DFT results

- ScNbS4 (P2/c): r2SCAN+D3(BJ)-ATM unit cell volume 252.0 Å³, number of formula units Z 2
- AlNb4Te8 (F-43m, #216): PBEsol unit cell volume 1355 Å³, number of atoms in the cell 52
- GaAl2N3 (P-3m1): LDA unit cell volume 50.84 Å³, number of formula units Z 1
- Cu2GeLi (Fm-3m, #225): LDA unit cell volume 190.0 Å³, number of formula units Z 4
- C3NZr4 (Pm-3m, #221): PET-OMAD-S (machine-learned potential) unit cell volume (8 atoms) 99.72 Å³
- C4SiTa2V (R3m, #160): SevenNet-l3i5 (machine-learned potential) unit cell volume (hexagonal axes, Z = 3) 242.6 Å³, volume per atom 10.11 Å³
- O11Se2V2 (P2_1/c, #14): r²SCAN unit cell volume (Z = 4) 904.8 Å³
- CoSi (Pnma, #62): PBEsol unit cell volume (8 atoms) 90.21 Å³
- NiAs-type NiSb: PBE unit cell volume 70.68 Å³, number of formula units Z 2
- CoHfNiZr (Amm2, #38): SevenNet-0 (machine-learned potential) unit cell volume 130.7 Å³, number of atoms in the cell 8
- CsF6HfRb (P3m1, #156): PET-MAD-S 1.6 (machine-learned potential) unit cell volume (9 atoms) 164.5 Å³
- BaO10Pa4 (I4/mmm, #139): r²SCAN unit cell volume 425.7 Å³, number of formula units Z 2, volume per atom 14.19 Å³